- CaNiSi3 (space group Cmmm, #65): r2SCAN modulus of rigidity (G) 75.0 GPa, E-modulus 181 GPa, Poisson's coefficient ν 0.21, ρ 3.65 g/cm3, bulk modulus of elasticity 102 GPa, A_U 0.18
- CuAl5 (space group P4/mmm): r2SCAN modulus of rigidity (G) 41.5 GPa, E-modulus 110 GPa, Poisson's coefficient ν 0.32, ρ 3.65 g/cm3, bulk modulus of elasticity 103 GPa, A_U 0.13
- UB2C (space group R-3m, #166): r2SCAN modulus of rigidity (G) 143 GPa, E-modulus 340 GPa, Poisson's coefficient ν 0.18, ρ 9.98 g/cm3, bulk modulus of elasticity 176 GPa, A_U 0.41
- MnPd2Cu (space group P4/mmm): r2SCAN modulus of rigidity (G) 57.8 GPa, E-modulus 154 GPa, Poisson's coefficient ν 0.34, ρ 9.82 g/cm3, bulk modulus of elasticity 156 GPa, A_U 2.2
- Pd8SnBi2 (space group C2/m): r2SCAN modulus of rigidity (G) 27.1 GPa, E-modulus 76.1 GPa, Poisson's coefficient ν 0.40, ρ 12 g/cm3, bulk modulus of elasticity 127 GPa, A_U 1.2
- YCr(PO4)2 (space group P-3m1): r²SCAN+U modulus of rigidity (G) 59.9 GPa, E-modulus 156 GPa, Poisson's coefficient ν 0.30, ρ 3.86 g/cm3, bulk modulus of elasticity 131 GPa, A_U 1.7
- Sc3Ni4P4 (space group Immm, #71): r2SCAN modulus of rigidity (G) 98.8 GPa, E-modulus 246 GPa, Poisson's coefficient ν 0.25, ρ 5.59 g/cm3, bulk modulus of elasticity 161 GPa, A_U 0.20
- Hf7Ti2CdSn2 (space group P4/mmm, #123): r2SCAN modulus of rigidity (G) 57 GPa, E-modulus 146 GPa
- NpO2Br2 (space group I4/mmm): r²SCAN+rVV10 modulus of rigidity (G) 25.7 GPa, E-modulus 63.8 GPa, Poisson's coefficient ν 0.24, ρ 5.53 g/cm3, bulk modulus of elasticity 21.7 GPa, A_U 10
- Hf2NiCu3In2 (space group P3m1, #156): r2SCAN modulus of rigidity (G) 62.6 GPa, E-modulus 163 GPa, Poisson's coefficient ν 0.30, ρ 10.7 g/cm3, bulk modulus of elasticity 139 GPa, A_U 0.21
- CaHf(BO3)2 (space group R-3, #148): r2SCAN modulus of rigidity (G) 61.6 GPa, E-modulus 159 GPa, Poisson's coefficient ν 0.29, ρ 4.97 g/cm3, bulk modulus of elasticity 118 GPa, A_U 1.3
- Ta2Pd3Pt2 (space group C2/m, #12): r2SCAN modulus of rigidity (G) 91.2 GPa, E-modulus 244 GPa, Poisson's coefficient ν 0.34, ρ 16.4 g/cm3, bulk modulus of elasticity 249 GPa, A_U 0.79
- FeCuZn2 (space group P4/mmm, #123): r2SCAN modulus of rigidity (G) 46.5 GPa, E-modulus 125 GPa, Poisson's coefficient ν 0.34, ρ 8.30 g/cm3, bulk modulus of elasticity 133 GPa, A_U 4.3
- PtO2N2 (space group R-3m): r²SCAN+rVV10 modulus of rigidity (G) 22.5 GPa, E-modulus 58.1 GPa, Poisson's coefficient ν 0.29, ρ 6.33 g/cm3, bulk modulus of elasticity 24.4 GPa, A_U 56
- C14H16N2O6Zn (space group P2_1/c, #14): r²SCAN+rVV10 modulus of rigidity (G) 8.8 GPa, E-modulus 23.3 GPa, Poisson's coefficient ν 0.33, ρ 1.78 g/cm3, bulk modulus of elasticity 18.5 GPa, A_U 1.6
- cubic perovskite SrMnO3: r2SCAN modulus of rigidity (G) 127 GPa, E-modulus 313 GPa